DFT results

According to r2SCAN+rVV10, CaLa₂I₆ (space group C2/m, no. 12) has a cell volume V (18 atoms) of 736.0 Å³.
According to PBEsol+D3, Mg2CdZnO4 (space group Pmmm) has a unit cell volume (8 atoms) of 83.34 Å³.